Computed values

At the r2SCAN level, tetragonal LuMgNO [P4/mmm] shows a unit cell volume of 47.48 Å³, a number of formula units Z of 1 and a volume per atom of 11.87 Å³.

According to r2SCAN, cubic CsPbI$_{3}$ has a cell volume of 255.8 Å³, a number of atoms in the cell of 5 and a volume per atom of 51.16 Å³.

According to PBEsol, rhombohedral SrCeN$_{2}$ [R$\bar{3}$m] has a volume of the unit cell (hexagonal axes) of 201.1 Å³, a number of atoms in the cell of 12 and a volume per atom of 16.76 Å³.

At the PBE+U level, cubic Sr$_{2}$MnReO$_{6}$ [Fm$\bar{3}$m] shows a cell volume V of 532.8 Å³ and a number of atoms in the cell of 40.

According to PET-MAD-S 1.6 (machine-learned potential), MoCo2B4 [Immm] has a unit cell volume of 112.6 Å³ and a number of formula units Z of 2.

At the r2SCAN level, orthorhombic Nb$_{4}$MnB$_{5}$ [Cmcm] shows a volume of the unit cell of 436.0 Å³, a number of formula units Z of 4 and a volume per atom of 10.90 Å³.

According to rev-vdW-DF2, rhombohedral HfTeF$_{2}$ [R3m] has a cell volume (hexagonal axes, Z = 3) of 196.0 Å³.

According to r2SCAN+rVV10, MnCrTe3 [R-3] has a conventional cell volume (hexagonal axes) of 772.5 Å³ and a number of formula units Z of 6.

According to PET-OMat-S (machine-learned potential), orthorhombic NaLiAl$_{2}$Se$_{4}$ [C222$_{1}$] has a cell volume V of 843.9 Å³ and a number of formula units Z of 4.

According to r2SCAN, orthorhombic Sr$_{2}$FeAuS$_{4}$ [Pmc2$_{1}$] has a volume of the conventional unit cell of 416.0 Å³ and a number of formula units Z of 2.

At the r2SCAN level, hexagonal W$_{2}$N$_{3}$ shows a volume of the unit cell of 115.3 Å³, a number of atoms in the cell of 10 and a volume per atom of 11.53 Å³.

According to MACE-MPA-0 (machine-learned potential), monoclinic Cu$_{2}$Ni$_{4}$Pd [Cm] has a unit-cell volume (Z = 2) of 166.9 Å³ and a volume per atom of 11.92 Å³.

At the r2SCAN+D3(BJ) level, monoclinic Mo$_{2}$Re$_{2}$S$_{5}$TeSe$_{2}$ [Pm] shows a cell volume V of 231.4 Å³ and a number of atoms in the cell of 12.

According to PBEsol, trigonal W$_{2}$Mo$_{2}$CrN$_{5}$ [P3m1] has a unit-cell volume (20 atoms) of 192.5 Å³.

According to r2SCAN, Rb2KUF6 [P21/c] has a volume of the unit cell of 421.6 Å³ and a number of formula units Z of 2.

According to PBEsol, tetragonal Dy$_{2}$Rh$_{2}$CdBi$_{2}$ [P$\bar{4}$m2] has a conventional cell volume of 153.7 Å³ and a number of formula units Z of 1.

At the r2SCAN level, orthorhombic Ba$_{3}$SrSi$_{4}$ [Pmm2] shows a conventional cell volume of 245.6 Å³ and a number of formula units Z of 1.

According to PET-OMAD-S (machine-learned potential), rhombohedral BaMgAgAl [R3m] has a unit-cell volume (hexagonal axes) of 343.1 Å³ and a number of atoms in the cell of 12.

According to r2SCAN, hexagonal ScZn$_{2}$ [P6$_{3}$/mmc] has a volume of the unit cell of 198.2 Å³, a number of formula units Z of 4 and a volume per atom of 16.52 Å³.

At the r2SCAN+rVV10 level, tetragonal TaNbS [P4/nmm] shows a unit-cell volume (Z = 2) of 103.0 Å³.

At the r2SCAN+rVV10 level, CaNb2O6 [Pbcn] shows a volume of the unit cell of 446.0 Å³, a number of formula units Z of 4 and a volume per atom of 12.39 Å³.

According to PBE, rhombohedral NaCuCl$_{2}$ [R$\bar{3}$m] has a conventional cell volume (hexagonal axes) of 338.6 Å³ and a number of formula units Z of 3.

According to rev-vdW-DF2, MnBiTe3 [C2/m] has a unit-cell volume (20 atoms) of 598.4 Å³ and a volume per atom of 29.92 Å³.

At the r2SCAN level, EuAu2 [Imma] shows a unit cell volume (Z = 4) of 282.5 Å³ and a volume per atom of 23.54 Å³.

According to r2SCAN+rVV10, tetragonal Li$_{2}$Sn$_{5}$ [P4/mbm] has a conventional cell volume of 323.7 Å³, a number of formula units Z of 2 and a volume per atom of 23.12 Å³.

At the GAM level, cubic PdSi$_{2}$ [Fm$\bar{3}$m] shows a unit cell volume of 185.8 Å³, a number of formula units Z of 4 and a volume per atom of 15.49 Å³.

At the Tersoff (force field) level, SiO2 [R32] shows a unit cell volume (hexagonal axes) of 465.3 Å³, a number of formula units Z of 9 and a volume per atom of 17.23 Å³.

At the optB86b-vdW level, triclinic K$_{2}$Au$_{2}$SnS$_{4}$ [P$\bar{1}$] shows a volume of the unit cell (18 atoms) of 481.0 Å³.

At the r2SCAN level, tetragonal MgZnGeO$_{4}$ [P4$_{1}$22] shows a unit cell volume of 284.8 Å³ and a number of formula units Z of 4.

According to r2SCAN, triclinic MnHf$_{15}$O$_{32}$ [P1] has a conventional cell volume (48 atoms) of 532.3 Å³.

At the PBE level, rhombohedral Ge$_{3}$Sn$_{3}$N$_{8}$ [R$\bar{3}$m] shows a unit-cell volume (hexagonal axes, 42 atoms) of 502.0 Å³ and a volume per atom of 11.95 Å³.

According to rev-vdW-DF2, trigonal WMoSe$_{3}$Te [P3m1] has a cell volume V (12 atoms) of 260.4 Å³ and a volume per atom of 21.70 Å³.